First-principles data

Formula  Space group  Functional  Remark  Result
Zn7Cu  Fmmm  HSE  -  unit cell volume (Z = 4) 466.2 Å³
Cs2PdHgI3Cl3  Fmm2  PW91  -  unit cell volume 1522 Å³; number of formula units Z 4
CaCr2Bi2  I4/mmm  r²SCAN  -  unit cell volume 260.7 Å³; number of atoms in the cell 10
K2Na2OSe  P4mm  DFT-LDA  -  unit cell volume 124.3 Å³; number of formula units Z 1; volume per atom 20.71 Å³
CaMg2Se3  Immm  PET-MAD-S 1.6 (machine-learned potential)  -  unit cell volume (12 atoms) 269.5 Å³
Pu2C3-type La2C3  -  r²SCAN  -  unit cell volume 689.6 Å³; number of formula units Z 8; volume per atom 17.24 Å³
Nb8Au  I4/mmm  r2SCAN+D3(BJ)-ATM  -  unit cell volume 319.6 Å³; number of atoms in the cell 18
ZnInAlS4  I-4  HSE  -  unit cell volume 321.6 Å³; number of formula units Z 2
Fe5CoTe6  R-3  GGA-PBEsol  doubtful  unit cell volume (hexagonal axes) 617.4 Å³; number of formula units Z 3; volume per atom 17.15 Å³
C12H12I4CuN2  P-1  rVV10  -  unit cell volume 423.8 Å³; number of formula units Z 1
Hf4O  Pm-3m  rev-vdW-DF2  -  unit cell volume (5 atoms) 89.27 Å³
Hg6TeSe5  P1  PET-OMat-S (machine-learned potential)  -  unit cell volume 364.1 Å³; number of atoms in the cell 12